First-principles data

formula & space group & method & result \\
\hline
tetragonal Ba$_{3}$ZrHf$_{2}$O$_{9}$ & P4/mmm & SevenNet-l3i5 (machine-learned potential) & unit cell volume 225.6 Å³; number of atoms in the cell 15 \\
YPtNbO6 & Pna21 & DFT (r2SCAN) & unit cell volume (36 atoms) 433.1 Å³; volume per atom 12.03 Å³ \\
cubic HfAuNi$_{4}$ & F$\bar{4}$3m & PET-OMat-S (machine-learned potential) & unit cell volume (Z = 4) 314.3 Å³ \\
C14 Laves phase ZrRu$_{2}$ & - & DFT (r2SCAN) & unit cell volume 196.3 Å³; number of formula units Z 4 \\
germanium-III & - & GFN1-xTB (tight binding) & unit cell volume 268.6 Å³; number of atoms in the cell 12 \\
titanium(III) nitride & - & revPBE & unit cell volume 77.77 Å³; number of atoms in the cell 8 \\
TaNbVN3 & Amm2 & DFT (r2SCAN) & unit cell volume 121.3 Å³; number of atoms in the cell 12 \\
rhombohedral LuIn$_{3}$GaN$_{5}$ & R3m & hybrid DFT (HSE06) & unit cell volume (hexagonal axes, 30 atoms) 447.6 Å³; volume per atom 14.92 Å³ \\
ScYTa2O8 & C2 & SevenNet-l3i5 (machine-learned potential) & unit cell volume (24 atoms) 287.8 Å³ \\
trigonal In$_{4}$GaAl$_{3}$Te$_{8}$I$_{4}$Br$_{4}$ & P3m1 & r2SCAN+rVV10 & unit cell volume 860.6 Å³; number of formula units Z 1; volume per atom 35.86 Å³ \\
hexagonal TaNbN$_{2}$ & P$\bar{6}$m2 & PET-OMat-S (machine-learned potential) & unit cell volume 43.36 Å³; number of formula units Z 1 \\
orthorhombic Sc$_{2}$AlN$_{3}$ & Immm & DFT (PBE) & unit cell volume 126.8 Å³; number of atoms in the cell 12 \\
NaBO2 & R-3c & MACE-MPA-0 (a learned potential that was trained on PBE), at its own relaxed structure and not DFT's & unit cell volume (hexagonal axes) 828.7 Å³; number of formula units Z 18 \\
rhombohedral LaUN$_{2}$ & R$\bar{3}$m & DFT (PBE) & unit cell volume (hexagonal axes) 192.8 Å³; number of atoms in the cell 12; volume per atom 16.07 Å³ \\
AlB2-type niobium diboride & - & DFT (PBEsol) & unit cell volume (Z = 1) 27.23 Å³ \\
Rb2BaAs2 & R3m & hybrid DFT (HSE06) & unit cell volume (hexagonal axes, 15 atoms) 586.2 Å³ \\